compound, symmetry, case, method, HER driving force of conduction-band electrons at pH 7 from HSE06 [eV], "E(O₂/H₂O) − E_V (HSE06, pH 7) [eV]", limiting margin by which the HSE06 band edges straddle the water redox potentials at pH 7 [eV]
double perovskite LiBa2ReO6, Fm-3m, (111) surface, "band alignment (HSE06, as a correction to r²SCAN+rVV10)", 1.75, 0.27, 0.27